DFT results

At the r2SCAN meta-GGA level, IrTiSi [P6̄2m] shows a unit cell volume (Z = 3) of 129.9 Å³ and a volume per atom of 14.43 Å³.
At the non-SCC DFTB (tight binding) level, silicon dioxide (SiO₂) [Ima2] shows a unit cell volume (24 atoms) of 402.5 Å³ and a volume per atom of 16.77 Å³.